Simulation summary

| compound | symmetry | theory | result |
|---|---|---|---|
| Ti4Cu5Ni | P4/mmm | DFT-PBEsol | cell volume 133.5 Å³; number of atoms in the cell 10 |
| Al3BN3P | Cm | PET-OMat-S (machine-learned potential) | cell volume 182.5 Å³; number of formula units Z 2 |
| ThOSe | P4/nmm | r2SCAN+rVV10 | cell volume (6 atoms) 114.1 Å³; volume per atom 19.02 Å³ |
| MgHgCd3S5 | R3m | DFT (LDA) | cell volume (hexagonal axes) 722.6 Å³; number of formula units Z 3 |